bilayer with GaSe on top of PtSeTe | HSE06 with r2SCAN's spin-orbit shift | calculated lower sheet's gap: 1.131 eV | calculated upper sheet's gap: 2.983 eV
ZnFeTi(PO4)3 [R3c, no. 161], temp. 300 K | r2SCAN+U | frequency below which heat is carried (50%): 59 cm-1 | frequency below which heat is carried (90%): 242 cm-1